Calculated properties

- YTaO₄ (space group No. 12): MACE-MPA-0 (machine-learned potential) cell volume 375.9 Å³, number of formula units Z 4, volume per atom 15.66 Å³
- Ga₄O₄TeSe (space group No. 65): SevenNet-l3i5 (machine-learned potential) unit-cell volume 270.4 Å³, number of atoms in the cell 20
- Sn₃SeTe₂ (space group No. 164): PBEsol unit cell volume 176.5 Å³, number of formula units Z 1
- NaAgCdS₂ (space group No. 156): PBEsol conventional cell volume 106.0 Å³, number of formula units Z 1